{"compound": "Ca₂Pd₄AlSn₃", "space_group": "#115", "method": "r2SCAN", "electrons per atom (filled shells, Sn 5p)": 3.0, "band centre from the Fermi level (filled shells, Sn 5p) [eV]": -2.89}
{"compound": "film of P6₄22 TaSi₂(0001) on P-1 In₄Sn₃O₁₂(001)", "method": "r2SCAN+rVV10 with HSE06 band edges", "remark": "this method failed a lab check: a barrier's change between two metals on one substrate", "electron barrier [eV]": -0.45, "hole barrier [eV]": 3.23}
{"compound": "MgNi5As2", "space_group": "Immm", "method": "r2SCAN", "unscreened plasma energy of free electrons [eV]": 3.00, "least unscreened plasma energy over polarisations [eV]": 2.65, "lowest plasmon [eV]": 18.35, "plasmonic quality −ε1/ε2 at 633 nm": 0.37, "sunlight absorbed by an opaque piece [%]": 40, "daylight through a 10 nm film [%]": 27}
{"compound": "HfTiMnIr", "space_group": "#216", "method": "r2SCAN", "mean Bader basin volume (Hf) [Å³]": 12.4, "mean Bader basin volume (Ti) [Å³]": 9.5, "mean Bader basin volume (Mn) [Å³]": 14.8, "mean Bader basin volume (Ir) [Å³]": 24.3}
{"compound": "MgTi₂Pd₃", "space_group": "#123", "method": "PBEsol", "lowest optical phonon at the zone centre (negative if imaginary) [cm⁻¹]": 79.18}
{"compound": "CaAg₃Al₂", "space_group": "#65", "method": "r2SCAN", "plasma frequency [eV]": 5.46, "rms Fermi velocity [×10⁵ m/s]": 8.37, "resistivity times mean free path [×10⁻¹⁶ Ω m²]": 14.8, "lowest plasma frequency [eV]": 4.93, "highest plasma frequency [eV]": 5.98, "resistivity times mean free path along best axis [×10⁻¹⁶ Ω m²]": 12.7}
{"compound": "MgSnCSe", "space_group": "#38", "method": "MACE-MPA-0 (machine-learned potential)", "bulk modulus [GPa]": 70}
{"compound": "Cd₂SnSiAs₄", "space_group": "#121", "system": "holes", "method": "r2SCAN+SOC", "remark": "The undoped crystal's own electrons and holes change the coefficient by 10 μV/K or more up to 10¹⁹ per cm³ at 300 K, up to 10²⁰ at 600 K and up to 10²⁰ at 900 K, and the second set's often at heavier doping and lower temperature too. Those values, of which some even have their sign reversed, hang on the gap, and on giving electrons and holes the same relaxation time. r2SCAN usually makes a gap too narrow", "Seebeck coefficient at 300 K (doping 1e+18 per cm³) [μV/K]": -40, "Seebeck coefficient at 300 K (doping 1e+19 per cm³) [μV/K]": 97, "Seebeck coefficient at 300 K (doping 1e+20 per cm³) [μV/K]": 136, "Seebeck coefficient at 300 K (doping 1e+21 per cm³) [μV/K]": 55}
{"compound": "Ti2FePt9", "space_group": "P4/mmm", "method": "r2SCAN", "volume [Å³ per atom]": 14.9}
{"compound": "Ta2MoCo", "space_group": "Fm-3m", "method": "r2SCAN", "absorption of a small sphere in water (400 to 700 nm) [μm²/μm³]": 8.2, "absorption of a small sphere in water (700 to 1350 nm) [μm²/μm³]": 3.3}
{"compound": "SrRh2", "space_group": "P63/mmc", "method": "r2SCAN", "colour CIELAB (L*)": 80, "colour CIELAB (a*)": 1, "colour CIELAB (b*)": 2, "colour CIELAB (C*)": 2}
{"compound": "TaPd₁₂Au₃", "space_group": "#123", "method": "r2SCAN", "resistivity times mean free path along worst axis [×10⁻¹⁶ Ω m²]": 19.2, "spin polarisation of current [%]": 3}